First-principles data

Experimentally, TlCl (Pm-3m) has a C44 of 7.84 GPa (cubic, single crystal, 298 K). We ran MS2 on B2 TlCl and found that its C33 is 46.2 GPa, its C44 is 10.0 GPa and its C66 is 10.0 GPa. When bixbyite In2O3 (Ia-3) is calculated with r2SCAN, the C33 is 253 GPa, the C44 is 65.2 GPa and the C66 is 65.2 GPa. When ZrNb2Se4Te2 (P3m1) is calculated with rVV10, the C33 is 49.53 GPa, the C44 is 15.09 GPa and the VRH Poisson's ratio is 0.244. We ran PBEsol on Hf2W3 (R-3m) and found that its C33 is 327.1 GPa, its C44 is 76.59 GPa, its VRH Poisson's ratio is 0.343, its longitudinal acoustic velocity (polycrystalline average) is 4.211 km s⁻¹, its shear sound speed (polycrystalline) is 2.058 km s⁻¹ and its Debye temperature (elastic) is 266.2 K. When Ta2AgAl5 (P4/mmm) is calculated with PBEsol, the C33 is 221.0 GPa, the C44 is 81.59 GPa, the VRH Poisson's ratio is 0.269, the longitudinal acoustic velocity (polycrystalline average) is 5.514 km s⁻¹, the shear sound speed (polycrystalline) is 3.100 km s⁻¹ and the Debye temperature (elastic) is 406.5 K. When Zr3V2Zn (P4/mmm) is calculated with HSE06 (remark: not the ground state; doubtful: it relaxed to a cell whose proportions differ from the given one's by over 8%), the C33 is 170.2 GPa, the C44 is 38.55 GPa, the VRH Poisson's ratio is 0.324, the longitudinal acoustic velocity (polycrystalline average) is 5.130 km s⁻¹, the shear sound speed (polycrystalline) is 2.620 km s⁻¹ and the Debye temperature (elastic) is 329.7 K. Experimentally, Nb3Sn (Pm-3n) has a C44 of 39.6 GPa (A15, single crystal). When cubic Nb3Sn is calculated with PBE, the C33 is 214 GPa, the C44 is 26.0 GPa and the C66 is 26.0 GPa. When BaAuO2 (P63/mmc) is calculated with PBEsol, the C33 is 97.52 GPa, the C44 is 6.47 GPa, the VRH Poisson's ratio is 0.402, the longitudinal acoustic velocity (polycrystalline average) is 3.141 km s⁻¹, the shear sound speed (polycrystalline) is 1.272 km s⁻¹ and the Debye temperature (elastic) is 151.7 K. We ran HSE06+D3(BJ) on NiS2 (P63mc) and found that its C33 is 50.81 GPa, its C44 is 20.42 GPa and its VRH Poisson's ratio is 0.268. We ran r2SCAN+rVV10 on C-type Lu2O3 and found that its C33 is 251 GPa, its C44 is 83.7 GPa and its C66 is 83.7 GPa. In the lab, KCl (Fm-3m) shows a C44 of 6.2 GPa (rock-salt, single crystal, 293 K). When rock-salt KCl (Fm-3m) is calculated with rev-vdW-DF2, the C33 is 47.8 GPa, the C44 is 6.3 GPa and the C66 is 6.3 GPa. We ran PBEsol on rhombohedral Al4C3 (R-3m) and found that its C33 is 371.2 GPa, its C44 is 105.2 GPa, its VRH Poisson's ratio is 0.220, its longitudinal acoustic velocity (polycrystalline average) is 10.34 km s⁻¹, its shear sound speed (polycrystalline) is 6.199 km s⁻¹ and its Debye temperature (elastic) is 904.9 K. When Cu6InSn (P-6m2) is calculated with PBEsol, the C33 is 222.2 GPa, the C44 is 54.61 GPa, the VRH Poisson's ratio is 0.350, the longitudinal acoustic velocity (polycrystalline average) is 4.455 km s⁻¹, the shear sound speed (polycrystalline) is 2.141 km s⁻¹ and the Debye temperature (elastic) is 299.2 K. We ran vdW-DF3-opt2 on LiN3 (C2/m) and found that its C33 is 148 GPa, its C44 is 3.8 GPa and its C66 is 22.7 GPa. We ran r2SCAN on ZrIr6Al (P4/mmm) and found that its C33 is 399.1 GPa, its C44 is 192.1 GPa, its VRH Poisson's ratio is 0.305, its longitudinal acoustic velocity (polycrystalline average) is 5.139 km s⁻¹, its shear sound speed (polycrystalline) is 2.720 km s⁻¹ and its Debye temperature (elastic) is 368.9 K. When BaZnF4 (Cmc21) is calculated with RPBE, the C33 is 64.5 GPa, the C44 is 11.4 GPa and the C66 is 22.3 GPa. When Hf3ZrO2Te2 (P3m1) is calculated with PBEsol, the C33 is 251.6 GPa, the C44 is 51.71 GPa, the VRH Poisson's ratio is 0.327, the longitudinal acoustic velocity (polycrystalline average) is 4.270 km s⁻¹, the shear sound speed (polycrystalline) is 2.163 km s⁻¹ and the Debye temperature (elastic) is 280.1 K. In the lab, Ni2SiO4 (Fd-3m) shows a C44 of 106 GPa (spinel, single crystal, 298 K). When Ni2SiO4 spinel is calculated with optB86b-vdW, the C33 is 344 GPa, the C44 is 84.8 GPa and the C66 is 84.8 GPa. When Ti2Ni2InBi (I-42d) is calculated with HISS, the C33 is 226.1 GPa, the C44 is 64.98 GPa, the max. Γ phonon freq. (computed cell) is 261.7 1/cm, the VRH Poisson's ratio is 0.287, the longitudinal acoustic velocity (polycrystalline average) is 5.144 km s⁻¹ and the shear sound speed (polycrystalline) is 2.811 km s⁻¹. We ran HISS+SOC on GaAsS4 (I-4) and found that its C33 is 45.91 GPa, its C44 is 26.22 GPa, its VRH Poisson's ratio is 0.217, its longitudinal acoustic velocity (polycrystalline average) is 3.750 km s⁻¹, its shear sound speed (polycrystalline) is 2.254 km s⁻¹ and its Debye temperature (elastic) is 257.2 K. We ran rVV10 on Zn2SCl2 (P-3m1) and found that its C33 is 44.20 GPa and its C44 is 8.82 GPa. When Ta2RuGe2 (P4/mbm) is calculated with PBEsol, the C33 is 303.3 GPa, the C44 is 105.5 GPa, the VRH Poisson's ratio is 0.279, the longitudinal acoustic velocity (polycrystalline average) is 5.280 km s⁻¹, the shear sound speed (polycrystalline) is 2.925 km s⁻¹ and the Debye temperature (elastic) is 387.4 K. We ran PBEsol on V2CSb (P63/mmc) and found that its C33 is 256.0 GPa, its C44 is 51.53 GPa, its VRH Poisson's ratio is 0.341, its longitudinal acoustic velocity (polycrystalline average) is 5.714 km s⁻¹, its shear sound speed (polycrystalline) is 2.804 km s⁻¹ and its Debye temperature (elastic) is 396.6 K. When NiAu3As8 (R-3) is calculated with HSE06, the C33 is 155.8 GPa, the C44 is 58.14 GPa and the VRH Poisson's ratio is 0.307.